Q: What does r²SCAN give for Ni2Sr [#191]?
A: The net magnetic moment per formula unit is 0.00 μB.

Task: estimate the r²SCAN result for Ba4Zr4Al14Te [P-3m1].
Answer: total magnetic moment per formula unit 0.00 μB

Q: What does r2SCAN+rVV10 give for HgBrCl [Cmc21]?
A: The magnetic moment is 0.00 μB per formula unit.

Q: What does HSE give for ScTiInAl [I4/mmm] (remark: another spin order may be lower)?
A: The net moment is 1.94 μB per formula unit.

Task: estimate the r²SCAN result for OsReSi3 [#116] (remark: the magnetic order is undecided).
Answer: total magnetic moment 0.7 μB per formula unit

Q: What does r2SCAN+U give for MgCeF6 [#84]?
A: The net moment is 0.00 μB/formula unit.

Task: estimate the r²SCAN result for WSnTiO7 [#2].
Answer: net magnetic moment 0.00 μB per formula unit

Task: estimate the HSE result for AlGeO3 [P-3].
Answer: net moment per formula unit 0.00 μB

Task: estimate the HSEsol result for V2FeMnLi2O8 [#12] (remark: another spin order may be lower).
Answer: magnetic moment 9.00 μB per formula unit

Task: estimate the r2SCAN+D4 result for SO2Cl5P [#1].
Answer: total spin moment per formula unit 0.00 μB

Task: estimate the r²SCAN result for CaCdGe [P-62m].
Answer: total magnetic moment 0.00 μB per formula unit

Q: What does r²SCAN give for WO3 [#160]?
A: The magnetic moment is 0.00 μB per formula unit.